Simulation summary

With HSE06, we obtain for K2NiF4-type dicalcium germanate a calculated band gap of 5.09 eV.